Computed values

C2TiV [R-3m] | r²SCAN | shear modulus 217 GPa | Young's modulus 522 GPa
SnYZr [I4/mmm] | GGA-PBEsol | shear modulus 36 GPa | Young's modulus 95 GPa
YAlSi [P-6m2] | r²SCAN | shear modulus 64 GPa | Young's modulus 154 GPa
BaSb2F12 [P-1] | r²SCAN+rVV10 | shear modulus 17.3 GPa | Young's modulus 42.9 GPa | Poisson ratio 0.24 | density 4.86 g/cm³ | hydrostatic bulk modulus 27.5 GPa | universal anisotropy index 0.80
AuGaMn [P-6m2] | r²SCAN | shear modulus 33.9 GPa | Young's modulus 91.7 GPa | Poisson ratio 0.35 | density 10.8 g/cm³ | hydrostatic bulk modulus 97.7 GPa | universal anisotropy index 0.71
Ga3Mg4Ni2 [C2/m] | r²SCAN | shear modulus 40.5 GPa | Young's modulus 103 GPa | Poisson ratio 0.27 | density 4.72 g/cm³ | hydrostatic bulk modulus 70.8 GPa | universal anisotropy index 1.1
K2Pt(CN)6 [P-31m] | r²SCAN | shear modulus 5.1 GPa | Young's modulus 13.8 GPa | Poisson ratio 0.36 | density 2.23 g/cm³ | hydrostatic bulk modulus 15.7 GPa | universal anisotropy index 3.3
Ba2O7Si2Zn [C2/c] | r²SCAN | shear modulus 36.3 GPa | Young's modulus 95.4 GPa | Poisson ratio 0.31 | density 4.72 g/cm³ | hydrostatic bulk modulus 83.4 GPa | universal anisotropy index 0.74; vs experimental value: Ba2O7Si2Zn (C2/c): density = 4.75 g/cm³ (Eu-doped)
BiCZr3 [Cmcm] | r²SCAN | shear modulus 64.8 GPa | Young's modulus 166 GPa | Poisson ratio 0.28 | density 8.42 g/cm³ | hydrostatic bulk modulus 119 GPa | universal anisotropy index 1.4
Co3FeGe [Cmcm] | r²SCAN | shear modulus 97 GPa
IrMn4Mo [F-43m] | r²SCAN | shear modulus 107 GPa | Young's modulus 266 GPa | Poisson ratio 0.25 | density 11 g/cm³ | hydrostatic bulk modulus 175 GPa | universal anisotropy index 0.00
BaLa2Te4 [I-42d] | r²SCAN+rVV10 | shear modulus 26 GPa | Young's modulus 66 GPa